crystal & space group & theory & mean lattice thermal conductivity at 300 K by the Boltzmann equation in r2SCAN [W/(m K)] & lattice thermal conductivity in its worst direction at 300 K by the Boltzmann equation in r2SCAN [W/(m K)] & share of the lattice thermal conductivity that is tunnelling between modes at 300 K by the Boltzmann equation in r2SCAN [%] \\
\hline
TiGeTe4 & Cmc21, No. 36 & Boltzmann equation in r2SCAN+D4 & 2.99 & 0.76 & 2 \\